Calculated properties

r²SCAN, from the optical spectrum predicts that Sr3LaCo2H12 (Pn-3m) (wavelength: 555, thickness: 200) has a Drude plasma frequency of 1.23 eV.
r²SCAN, from the optical spectrum gives NbMo2Al (P42/mmc) a Drude plasma frequency of 3.05 eV.
r²SCAN, from the optical spectrum predicts that Y₃CaO₂N₂ (C2/m) has a Drude plasma frequency of 4.34 eV.
r²SCAN+rVV10, from the optical spectrum gives Sn4Se4Br (P-3m1) a Drude plasma frequency of 2.34 eV.
r²SCAN, from the optical spectrum predicts that SnAg₆Mg (P6̄m2) has a Drude plasma frequency of 6.85 eV.
r²SCAN, from the optical spectrum gives Ba4Ir6O19 (I23) (wavelength: 633, thickness: 10) a Drude plasma frequency of 0.93 eV.
r²SCAN+rVV10, from the optical spectrum gives InLa₂Sb₄ (P4̄m2) a Drude plasma frequency of 3.87 eV.
r²SCAN, from the optical spectrum gives Sc₂AsSe (P6₃/mmc) a Drude plasma frequency of 3.60 eV.